DFT results

According to revTPSS, BaGe3Te4 in Pm, No. 6 has a median energy of the optical transitions of 2.478 eV.

According to r2SCAN+rVV10, the (100) surface of Y4Sb3 in I-43d (ending in half a plane of Y over 2 Sb) has a work function of 3.51 eV.

At the r²SCAN level, TiAg2TeO6 in R3, No. 146 (temperature: 300 K) shows a median free path (heat carriers) of 5.3 nm, a median speed (heat carriers) of 2.2 km/s and a median lifetime (heat carriers) of 2.5 ps.

At the r2SCAN+U+rVV10 level, MnIBr in P21/c, No. 14 shows a field gradient Vzz (Mn) of 0.56 ×10²¹ V/m², a field gradient's asymmetry (Mn) of 0.71, a quadrupole coupling size (Mn) of 4.46 MHz, a highest NQR line (Mn) of 1.24 MHz, a field gradient Vzz (I) of -1.77 ×10²¹ V/m² and a field gradient's asymmetry (I) of 0.80.